DFT results

DFT-r2SCAN predicts that Hf3Ni2PtZn3 in P-62m, No. 189 has a DOS(E_F) of 0.57 per eV per atom.